DFT results

According to r²SCAN+U, RaMn2Cm2O7 (I4/mmm) has an O 2p orbital occupancy per atom of 5.0 and an E_F-referenced center of mass of the occupied O 2p partial DOS of -3.92 eV. At the r2SCAN meta-GGA level, BaAgIn2Ge (barium silver indium germanide) (Imm2) shows an In 5p orbital occupancy per atom of 2.3, an E_F-referenced center of mass of the occupied In 5p partial DOS of -3.03 eV, a Ge 4s orbital occupancy per atom of 1.5, an E_F-referenced center of mass of the occupied Ge 4s partial DOS of -8.53 eV, a Ge 4p orbital occupancy per atom of 3.3 and an E_F-referenced center of mass of the occupied Ge 4p partial DOS of -2.62 eV. At the r2SCAN meta-GGA level, Ge2ON2 (Cmc21) shows a Ge 4s orbital occupancy per atom of 0.7, a band center ε_4s − E_VBM of occupied Ge states of -9.48 eV, a Ge 4p orbital occupancy per atom of 1.1, a band center ε_4p − E_VBM of occupied Ge states of -4.40 eV, an O 2p orbital occupancy per atom of 5.0 and a band center ε_2p − E_VBM of occupied O states of -2.79 eV. At the r2SCAN meta-GGA level, K2SbF6 (P42/mnm) shows a F 2p orbital occupancy per atom of 5.6 and a band center ε_2p − E_VBM of occupied F states of -5.29 eV. According to r2SCAN meta-GGA, KBaAu2H6 (potassium barium gold hydride) (C2/c) has a K 3p orbital occupancy per atom of 6.0, an E_F-referenced center of mass of the occupied K 3p partial DOS of -15.88 eV, a Ba 5p orbital occupancy per atom of 6.0, an E_F-referenced center of mass of the occupied Ba 5p partial DOS of -14.70 eV, an Au 5d orbital occupancy per atom of 9.7 and an E_F-referenced center of mass of the occupied Au 5d partial DOS of -5.32 eV. According to r2SCAN meta-GGA, LaRhGa6 (P4/mmm) has a La 5d orbital occupancy per atom of 2.1, an E_F-referenced center of mass of the occupied La 5d partial DOS of -2.66 eV, a La 4f orbital occupancy per atom of 0.2, an E_F-referenced center of mass of the occupied La 4f partial DOS of -1.38 eV, a Rh 4d orbital occupancy per atom of 8.4 and an E_F-referenced center of mass of the occupied Rh 4d partial DOS of -2.72 eV. According to r²SCAN+rVV10, La8Sb5As (I-4) has a La 5d orbital occupancy per atom of 2.2, an E_F-referenced center of mass of the occupied La 5d partial DOS of -2.07 eV, a La 4f orbital occupancy per atom of 0.2, an E_F-referenced center of mass of the occupied La 4f partial DOS of -1.74 eV, a Sb 5s orbital occupancy per atom of 1.5 and an E_F-referenced center of mass of the occupied Sb 5s partial DOS of -9.27 eV. At the r2SCAN meta-GGA level, IrSi64 (iridium silicide) (P-43m) shows an Ir 5d orbital occupancy per atom of 8.3, an E_F-referenced center of mass of the occupied Ir 5d partial DOS of -3.38 eV, a Si 3p orbital occupancy per atom of 2.8 and an E_F-referenced center of mass of the occupied Si 3p partial DOS of -4.01 eV. According to r2SCAN meta-GGA, CoNiAs (cobalt nickel arsenide) (Pnma) has an As 4p orbital occupancy per atom of 3.8 and an E_F-referenced center of mass of the occupied As 4p partial DOS of -5.26 eV. At the r2SCAN meta-GGA level, CaLa3Ge2 (calcium lanthanum germanide) (Pmc21) shows a Ge 4p orbital occupancy per atom of 3.2 and an E_F-referenced center of mass of the occupied Ge 4p partial DOS of -1.80 eV. According to r2SCAN meta-GGA, YSc2Sn intermetallic (Cmcm) has an Y 4d orbital occupancy per atom of 1.9, an E_F-referenced center of mass of the occupied Y 4d partial DOS of -1.75 eV, a Sc 3d orbital occupancy per atom of 1.8, an E_F-referenced center of mass of the occupied Sc 3d partial DOS of -0.96 eV, a Sn 5s orbital occupancy per atom of 1.4 and an E_F-referenced center of mass of the occupied Sn 5s partial DOS of -7.56 eV. According to r²SCAN+U, Fe9O10 (iron oxide) (P-1) has a Fe 3d orbital occupancy per atom of 6.1, a band center ε_3d − E_VBM of occupied Fe states of -4.32 eV, an O 2p orbital occupancy per atom of 5.2 and a band center ε_2p − E_VBM of occupied O states of -4.38 eV. At the r2SCAN meta-GGA level, LuPd2Sn (Fm-3m) shows a Sn 5s orbital occupancy per atom of 1.3, an E_F-referenced center of mass of the occupied Sn 5s partial DOS of -8.09 eV, a Sn 5p orbital occupancy per atom of 2.9 and an E_F-referenced center of mass of the occupied Sn 5p partial DOS of -3.30 eV. At the r²SCAN+rVV10 level, GaGeAsSe (P3m1) shows a Ga 4s orbital occupancy per atom of 1.1, a band center ε_4s − E_VBM of occupied Ga states of -7.64 eV, a Ga 4p orbital occupancy per atom of 1.8, a Ge 4s orbital occupancy per atom of 1.3, a band center ε_4s − E_VBM of occupied Ge states of -9.44 eV and a Ge 4p orbital occupancy per atom of 2.6. At the r2SCAN meta-GGA level, K2CrPN4 (I-4) shows a K 3p orbital occupancy per atom of 6.0, an E_F-referenced center of mass of the occupied K 3p partial DOS of -14.67 eV, a Cr 3d orbital occupancy per atom of 4.4, an E_F-referenced center of mass of the occupied Cr 3d partial DOS of -4.36 eV, a P 3p orbital occupancy per atom of 1.1 and an E_F-referenced center of mass of the occupied P 3p partial DOS of -6.56 eV. According to r2SCAN meta-GGA, KNa2H3 (P-3m1) has a K 3p orbital occupancy per atom of 6.0, a band center ε_3p − E_VBM of occupied K states of -13.05 eV, a H 1s orbital occupancy per atom of 1.6 and a band center ε_1s − E_VBM of occupied H states of -0.60 eV. According to r2SCAN meta-GGA, Ti3GaN (Pm-3m) has a Ti 3d orbital occupancy per atom of 2.8, an E_F-referenced center of mass of the occupied Ti 3d partial DOS of -2.29 eV, a Ga 4s orbital occupancy per atom of 1.2, an E_F-referenced center of mass of the occupied Ga 4s partial DOS of -7.49 eV, a Ga 4p orbital occupancy per atom of 2.7 and an E_F-referenced center of mass of the occupied Ga 4p partial DOS of -2.89 eV. At the r²SCAN+rVV10 level, C5H5BBrF4N (C2/c) shows a N 2p orbital occupancy per atom of 3.5, a band center ε_2p − E_VBM of occupied N states of -6.11 eV, a Br 4p orbital occupancy per atom of 5.0, a band center ε_4p − E_VBM of occupied Br states of -1.42 eV, a F 2p orbital occupancy per atom of 5.6 and a band center ε_2p − E_VBM of occupied F states of -3.20 eV. At the r2SCAN meta-GGA level, melilite-type Y2Be2SiO7 shows an Y 4d orbital occupancy per atom of 1.1, a band center ε_4d − E_VBM of occupied Y states of -2.21 eV, a Si 3p orbital occupancy per atom of 0.9, a band center ε_3p − E_VBM of occupied Si states of -4.37 eV, an O 2p orbital occupancy per atom of 5.0 and a band center ε_2p − E_VBM of occupied O states of -2.15 eV. According to r2SCAN meta-GGA, PdCrIrO6 (palladium chromium iridium oxide) (P-31c) has a Pd 4d orbital occupancy per atom of 8.0, an E_F-referenced center of mass of the occupied Pd 4d partial DOS of -4.02 eV, a Cr 3d orbital occupancy per atom of 4.0, an E_F-referenced center of mass of the occupied Cr 3d partial DOS of -3.25 eV, an Ir 5d orbital occupancy per atom of 6.4 and an E_F-referenced center of mass of the occupied Ir 5d partial DOS of -4.58 eV. At the r2SCAN meta-GGA level, TiAgAl6 intermetallic (P-6m2) shows a Ti 3d orbital occupancy per atom of 3.2, an E_F-referenced center of mass of the occupied Ti 3d partial DOS of -1.43 eV, an Ag 4d orbital occupancy per atom of 9.7, an E_F-referenced center of mass of the occupied Ag 4d partial DOS of -6.00 eV, an Al 3p orbital occupancy per atom of 2.2 and an E_F-referenced center of mass of the occupied Al 3p partial DOS of -4.07 eV. At the r2SCAN meta-GGA level, Ba2ThIrO6 (barium thorium iridium oxide) (Fm-3m) shows a Ba 5p orbital occupancy per atom of 5.9, an E_F-referenced center of mass of the occupied Ba 5p partial DOS of -12.88 eV, a Th 6d orbital occupancy per atom of 1.6, an E_F-referenced center of mass of the occupied Th 6d partial DOS of -4.23 eV, a Th 5f orbital occupancy per atom of 0.8 and an E_F-referenced center of mass of the occupied Th 5f partial DOS of -3.33 eV. At the r2SCAN meta-GGA level, Sc2NiGa3 (Cm) shows a Ga 4p orbital occupancy per atom of 2.5 and an E_F-referenced center of mass of the occupied Ga 4p partial DOS of -3.09 eV. At the r2SCAN meta-GGA level, SrRu2Ga2C (strontium ruthenium gallium carbide) (P4/mmm) shows a Ru 4d orbital occupancy per atom of 7.2, an E_F-referenced center of mass of the occupied Ru 4d partial DOS of -2.87 eV, a Ga 4s orbital occupancy per atom of 1.2, an E_F-referenced center of mass of the occupied Ga 4s partial DOS of -6.96 eV, a Ga 4p orbital occupancy per atom of 2.2 and an E_F-referenced center of mass of the occupied Ga 4p partial DOS of -2.90 eV. At the r2SCAN meta-GGA level, NaLiHgO2 (sodium lithium mercury oxide) (P3m1) shows a Hg 5d orbital occupancy per atom of 9.9, a band center ε_5d − E_VBM of occupied Hg states of -5.53 eV, an O 2p orbital occupancy per atom of 5.2 and a band center ε_2p − E_VBM of occupied O states of -1.54 eV. According to r2SCAN meta-GGA, RbK2TbV2O8 (P-3m1) has a V 3d orbital occupancy per atom of 3.0, a band center ε_3d − E_VBM of occupied V states of -2.72 eV, an O 2p orbital occupancy per atom of 4.9 and a band center ε_2p − E_VBM of occupied O states of -1.65 eV. At the r²SCAN+rVV10 level, Sr2GeP2 (P21/c) shows a Ge 4s orbital occupancy per atom of 1.4, a band center ε_4s − E_VBM of occupied Ge states of -9.18 eV, a Ge 4p orbital occupancy per atom of 2.8, a P 3p orbital occupancy per atom of 4.4 and a band center ε_3p − E_VBM of occupied P states of -2.00 eV. At the r2SCAN meta-GGA level, Cu2ZnSbS4 (I-42m) shows a Sb 5p orbital occupancy per atom of 2.4, a S 3p orbital occupancy per atom of 4.9 and an E_F-referenced center of mass of the occupied S 3p partial DOS of -4.16 eV. At the r2SCAN meta-GGA level, YPdGe2 (yttrium palladium germanide) (R-3m) shows a Ge 4p orbital occupancy per atom of 2.8 and an E_F-referenced center of mass of the occupied Ge 4p partial DOS of -3.45 eV. At the r2SCAN meta-GGA level, CaAl2GeO6 (C2/c) shows an Al 3p orbital occupancy per atom of 0.7, a band center ε_3p − E_VBM of occupied Al states of -3.53 eV, a Ge 4s orbital occupancy per atom of 0.5, a band center ε_4s − E_VBM of occupied Ge states of -7.48 eV, a Ge 4p orbital occupancy per atom of 1.0 and a band center ε_4p − E_VBM of occupied Ge states of -4.29 eV. According to r2SCAN meta-GGA, Ba2Ge (barium germanide) (Pnma) has a Ba 5p orbital occupancy per atom of 6.0, a band center ε_5p − E_VBM of occupied Ba states of -14.08 eV, a Ge 4s orbital occupancy per atom of 1.7, a band center ε_4s − E_VBM of occupied Ge states of -7.07 eV, a Ge 4p orbital occupancy per atom of 4.3 and a band center ε_4p − E_VBM of occupied Ge states of -0.90 eV. According to r2SCAN meta-GGA, Mn3Zn22 intermetallic (C2/m) has a Mn 3d orbital occupancy per atom of 6.0, an E_F-referenced center of mass of the occupied Mn 3d partial DOS of -2.66 eV, a Zn 3d orbital occupancy per atom of 10 and an E_F-referenced center of mass of the occupied Zn 3d partial DOS of -7.77 eV.